With r2SCAN meta-GGA, we obtain for IrPt$_{4}$Zn$_{5}$ [P4/mmm] a ΔE$_{hull}$ of 22 meV/atom, an E$_{coh}$ of 4.25 eV atom⁻¹, a N(E$_{F}$) of 0.28 per eV per atom, a bare Sommerfeld coefficient of 6.6 mJ/(mol K²), a ρ of 15.36 g/cc and a formation enthalpy with spin-orbit coupling of -0.504 eV atom⁻¹.